First-principles data

Y5ZrIr6 [#65] was studied in r2SCAN, where its average Bader charge of Y equals 1.69 e, its average Bader charge of Zr equals 1.77 e and its average Bader charge of Ir equals -1.71 e.

ScPtSi2 [#62] was studied in r2SCAN, where its volume equals 17.0 Å³/atom.

Within r2SCAN, Rb3V5O14 [#157] is found to have a largest linear electro-optic coefficient of 16.0 pm/V, a max. electro-optic FOM (n³r) of 117 pm/V and a maximum electro-optic figure of merit n³r/ε (ε along the field) of 8.45 pm/V.

A scandium interstitial (Sc(i)) in ScTaO4 (scandium tantalate) [#30] was studied in r2SCAN with HSE06 band edges (remark: further charges may be stable), where its ZPL position for hole capture by a center of charge +2 equals 4.28 eV, its relaxation energy E_rel (hole capture, initial charge +2) equals 0.54 eV, its mean phonon energy ħω for hole capture at q = +2 equals 77 meV, its lower bound on the Huang–Rhys factor S for hole capture in charge state +2 equals 7.0, its classical hole capture barrier (q = +2) equals 6.48 eV and its peak emission energy E_em for hole capture at charge +2 (if radiative) equals 3.74 eV.

GdAg2O4 [#15] was studied in r2SCAN shifted to the HSE06 gap, where its calculated energy difference ΔE (absorption onset minus band gap) equals 0.09 eV, its energy at which direct absorption first reaches 10 per micrometre equals 1.79 eV, its direct optical absorption coefficient α at λ = 589 nm equals 25 per μm and its ideal solar cell efficiency η (thickness L = 0.5 μm, direct absorption) equals 24.8 %.

Within r2SCAN+rVV10, PbTcI6 [#12] is found to have an antiferromagnetic ordering temperature of 35 K, a mean-field estimate of the ordering temperature of 49 K, a Curie-Weiss temperature θ_CW of -49 K, an energy span of the magnon dispersion of 8.5 meV, a spin-wave velocity along the fastest direction of 6.1 km/s and a minimum magnon velocity v_min of 3.9 km/s.

Hole carriers in ordered AgTe0.5S1.5 [#9] was studied in HSE06+SOC, where its max. power factor/τ (T = 300 K) equals 10 ×10¹⁰ W/(m K² s), its max. power factor/τ (T = 600 K) equals 22 ×10¹⁰ W/(m K² s) and its max. power factor/τ (T = 900 K) equals 31 ×10¹⁰ W/(m K² s).

TaV2C [C2/m] was studied in r2SCAN, where its G-modulus equals 106 GPa and its Young's modulus equals 275 GPa.

NiSO4·H2O [#15] was studied in r2SCAN, where its net magnetization equals 0.22 Bohr magnetons per atom.

Ba4BiSbO [I4mm] was studied in r2SCAN, where its powder SHG coefficient equals 21.9 pm/V, its largest nonlinear optical coefficient d with fundamental and second harmonic polarised in the same direction equals 49.1 pm/V and its Miller coefficient equals 0.055 pm/V.

Within r2SCAN, a neutral Si vacancy in monticellite (CaMgSiO4) [Pnma] (Si-rich) is found to have a total moment difference (final − initial) of 0.0 μ_B.

K2Ni3Te4 [#69] was studied in r2SCAN+rVV10, where its energy above the hull (EAH) equals 51 meV per atom, its atomization energy per atom equals 3.45 eV/atom, its volumetric mass density equals 5.24 g cm⁻³ and its spin-orbit-corrected formation energy per atom equals -0.491 eV/atom.

Within r2SCAN, Al2Ti2O7 [P1] is found to have a volumetric mass density of 3.79 g cm⁻³ and an atomization energy per atom of 6.60 eV/atom.

NaGaThCl6 [#102] was studied in r2SCAN+rVV10 shifted to the HSE06 gap, where its n_∞ equals 1.78, its optical dielectric constant equals 3.17, its n(589 nm) equals 1.82, its long-wavelength refractive-index anisotropy equals 0.027, its optical birefringence at 589 nm equals 0.028 and its constringence equals 27.

Within PBEsol, a neutral rhodium vacancy (V(Rh)) in YScRhPt [#99] (32-atom cell) is found to have an average DOS within approximately ±0.4 eV of the Fermi level of 0.545 states/eV per atom.

Within r2SCAN+rVV10, Tl2Ag2HfTe4 [C2/m] is found to have an effective mass of holes in the b direction of 0.25 m_e, a hole eff. mass (a direction) of 1.2 m_e and a hole effective mass m_h* normal to the (001) plane of 4.6 m_e.